DFT results

* CdBiS2Br (C2/m): PET-MAD-S 1.6 (machine-learned potential) volume of the conventional unit cell 508.2 Å³, number of formula units Z 4
* Pb4 Se3 Te1 (C2/m): PBE volume of the conventional unit cell 510.0 Å³, number of atoms in the cell 16
* Mg2 Pt1 Sr1 Zn1 (I4mm): OFR2 volume of the conventional unit cell 222.5 Å³, number of atoms in the cell 10, volume per atom 22.25 Å³
* Mg1 Ni11 (Cmmm): r2SCAN volume of the conventional unit cell 262.1 Å³, number of formula units Z 2
* Ba4 Zn1 (I4/m): HSE06 volume of the conventional unit cell (Z = 2) 524.8 Å³, volume per atom 52.48 Å³
* vacancy-ordered double perovskite Cs2SnCl6 (Fm-3m): r2SCAN volume of the conventional unit cell 1152 Å³, number of formula units Z 4, volume per atom 32.00 Å³
* Fe2 Mg1 O6 Si1 (P$\bar{1}$): PBE volume of the conventional unit cell 215.2 Å³, number of formula units Z 2
* Ag2 Ge1 Mg1 Se4 (Pc): r2SCANh volume of the conventional unit cell (16 atoms) 413.0 Å³, volume per atom 25.81 Å³
* Mn7 Pt24 Th1 (Amm2): r2SCAN volume of the conventional unit cell (64 atoms) 994.6 Å³
* Cl1 I1 Sn1 (C2/m): rVV10 (remark: doubtful: it relaxed to a cell whose proportions differ from the given one's by over 8%) volume of the conventional unit cell (12 atoms) 422.4 Å³
* La5Ag5Zn2 (C2/m): r2SCAN volume of the conventional unit cell 633.8 Å³, number of formula units Z 2
* Nb2 O7 Sr2 (Cmc2$_{1}$): SevenNet-l3i5 (machine-learned potential) volume of the conventional unit cell (Z = 4) 636.7 Å³
* K3 Sc3 Te8 U1 (R$\bar{3}$m): r2SCAN+rVV10 volume of the conventional unit cell (hexagonal axes) 1542 Å³, number of atoms in the cell 45, volume per atom 34.26 Å³
* C1 N2 Zr3 (P$\bar{3}$m1): PBEsol volume of the conventional unit cell 72.86 Å³, number of atoms in the cell 6, volume per atom 12.14 Å³
* Cd4 Hg1 Se5 (I$\bar{4}$m2): PBEsol volume of the conventional unit cell (20 atoms) 565.5 Å³
* AgNO3 (R3c): PBEsol volume of the conventional unit cell (hexagonal axes) 381.1 Å³, number of formula units Z 6